Simulation summary

According to r²SCAN + SOC, Ag2TeS [Cmc21] (remark: The undoped crystal's own electrons and holes change the coefficient by 10 μV/K or more up to 10²⁰ per cm³ at 300 K, up to 10²⁰ at 600 K and up to 10²¹ at 900 K, and the second set's often at heavier doping and lower temperature too. Those values, of which some even have their sign reversed, hang on the overlap, and on giving electrons and holes the same relaxation time. r2SCAN can close a real gap. HSE06 gives these bands no gap) has an intrinsic thermopower at room temperature with a scattering rate proportional to the density of states of -5 uV/K, an intrinsic thermopower at 600 K with a scattering rate proportional to the density of states of -9 uV/K and an intrinsic thermopower at 900 K with a scattering rate proportional to the density of states of -12 uV/K. According to r²SCAN+rVV10, Sr5TeSe4 [I4/m] (at 600 K) has a median free path of the heat carriers of 16 nm, a v_median of heat-carrying phonons of 2.1 km/s and a median phonon lifetime (heat-carrying modes) of 7.2 ps. At the PET-OMat-S (machine-learned potential) level, RbMgBiBr6 [P312] shows a Hill-averaged shear modulus G_H of 4.70 GPa, a VRH-averaged elastic modulus E of 12.40 GPa, a second-order elastic constant C11 of 25.15 GPa, a second-order elastic constant C12 of 12.86 GPa, a second-order elastic constant C13 of 7.75 GPa and a second-order elastic constant C33 of 10.25 GPa. According to optB86b-vdW, Ti2GaN [R-3m] (at 5 GPa) has a volume of 12.5 Å³ per atom. According to r2SCAN, Mg3Al5 [P-3m1] (NM calculation) has a theoretical density of 2.37 g/cm^3, an energy of cohesion of 2.85 eV per atom and a total DOS at the Fermi energy of 0.367 per eV per atom. At the r2SCAN level, AlIr2O6 [P321] shows a volume dependence of the magnetic moment, ∂ln m/∂ln V of 2.06 and a bulk modulus −V(∂P/∂V) of 256 GPa. At the r²SCAN+rVV10 level, RaHfSe3 [P63/mmc] shows a volume of 28.8 Å³ per atom. According to HSE06, YCu6O8 [Fm-3m] has a calculated E_g of 0.00 eV. According to r2SCAN, Nb2VFe3 [R-3m] has a NN Fe–Fe separation of 2.44 Å, a shortest V–Fe distance of 2.46 Å and a shortest Nb–V distance of 2.86 Å. At the r2SCAN level, Ag2Sc2NpS6 [C2/m] shows a valence-band hole effective mass at an angle of 17° to c of 0.97 mₑ, a hole effective mass m_h* at 17° from the (100) normal of 1.6 mₑ and an effective hole mass parallel to b of 1.8 mₑ. At the HSE06 level, the (10-12) face of CaMg2As2 [P-3m1] (outermost layer a half layer of Ca, subsurface Mg, from the bulk band edges) shows a surface electron affinity χ of 1.82 eV. According to r²SCAN+rVV10 shifted to the HSE06 gap, C6H4Au2Cl6N2S2 [C2/c] has a refractive index at 589 nm at 20° to the c axis of 1.65, a n (E ∥ b, λ = 589 nm) of 2.22 and a refractive index for 589 nm light polarised at an angle of 25° to the a-axis of 2.32. According to HSE06, Rb3BiSe3 [P213] has a calculated E_g of 2.89 eV. According to r²SCAN+rVV10, RhTeCl [C2/m] (300 K) has a third-order anharmonic force in classically sampled thermal configurations as a percent of the harmonic force of 17, a percent of heat-carrying phonon scattering due to four-phonon processes of 4 and a coherence contribution to lattice thermal conductivity in percent of 1. At the r2SCAN level, SrNi2B2 [Cmcm] shows an average Bader charge of Sr of 1.38 e, an average Bader charge of Ni of -0.21 e and an average Bader charge of B of -0.48 e. At the r2SCAN level, BaGa2O4 [P63] shows an average phonon frequency of the Ba atoms of 95 1/cm, an average phonon frequency of the Ga atoms of 255 1/cm and an average phonon frequency of the O atoms of 430 1/cm. At the r²SCAN+U level, ZnMnCr2O6 [R3] shows a T_Curie of 112 K, a mean-field ordering temperature of 151 K, a Weiss temperature of 149 K, a bandwidth of the spin-wave dispersion of 46 meV, a spin-wave exchange stiffness D of 48 meV Å² and a micromagnetic exchange stiffness of 1.8 pJ/m. At the r2SCAN level, half-Heusler TiIrAs [F-43m] (remark: signs depend on the cell's orientation) shows an ionic Pockels coefficient r41 of -1.19 pm/V. According to r²SCAN + SOC, holes in Cu2GaAlS4 [I-4] has a peak thermoelectric power factor per relaxation time at room temperature of 14 ×10¹⁰ W/(m K² s), a peak thermoelectric power factor per relaxation time at 600 K of 39 ×10¹⁰ W/(m K² s) and a peak thermoelectric power factor per relaxation time at 900 K of 55 ×10¹⁰ W/(m K² s). At the r²SCAN+rVV10 shifted to the HSE06 gap level, Cs2HgI4 [P21/m] shows a refractive index for 589 nm light polarised at an angle of 45° to the a-axis of 2.03, a refractive index at 589 nm at 24° to the c axis of 2.05 and a n (E ∥ b, λ = 589 nm) of 2.11. According to HSE06, B11 TiAg (shear strain of +3.6% between the [100] and [001] directions) has a lowest optical phonon frequency at Γ (imaginary shown as negative) of 83.35 1/cm. At the r²SCAN+U level, NaCoScCl6 [P-31c] shows a Weiss temperature of -0.60 K. According to r²SCAN+rVV10, WS2 [R3m] has an area-normalized exfoliation energy of 22.1 meV/Å^2, an exfoliation energy of 64 meV atom⁻¹, an ionization potential of the 2D sheet of 5.96 eV and an E_vac − E_CBM (monolayer) of 4.00 eV. According to r2SCAN, LaRhPdSn2 [P21/m] has a position of the reflectivity dip of 410 nm and a minimum reflectance of the dip of 34 %. According to PET-OMat-S (machine-learned potential), IrNiCuAl [F-43m] has a lowest optical phonon frequency at Γ (imaginary shown as negative) of 160.0 1/cm. According to optB88-vdW, AgInSnTe2Se2 [P1] (remark: doubtful: it includes the strain energy of another functional's geometry) has an enthalpy of formation of -0.27 eV per atom. At the r2SCAN level, Ba2InGaO5 [Imma] (at 300 K) shows a frequency below which phonons contribute 50% of κ_L in 100 nm grains of 89 1/cm and a frequency below which phonons contribute 90% of κ_L in 100 nm grains of 448 1/cm. According to r²SCAN-L, TiAu2Sn [P4/mmm] has a density of states N(E) averaged over approximately E_F ± 0.2 eV of 0.714 states/eV per atom and a mean magnitude of the group velocity on the Fermi surface of 3.770 10⁵ m/s. At the PET-OMat-S (machine-learned potential) level, Hf3Ti3Ni4Zn2 [I4mm] (I4mm order with 44% unlike pairs) shows an enthalpy of formation of -0.30 eV per atom. According to r2SCAN, Pd4Pt2B [Fddd] has a spectral width of the hyperbolic regime of 0.00 eV and an absorptive part ε_2 of the interband dielectric function averaged from 800 to 2500 nm of 43. At the r2SCAN level, CaVMnP2 [I-4m2] shows a volume of 17.7 Å³ per atom. According to HSE06, O on C's site next to S on C's site in C [Fd-3m] (remark: O_C–S_C(-2) has rearranged away from the named sites) has a total magnetic moment in charge state -2 of 0 Bohr magnetons.